First-principles data

Nb₂Br₇F₃ (P1̄) / r2SCAN+rVV10 / volume of the conventional unit cell 705.4 Å³ / number of atoms in the cell 24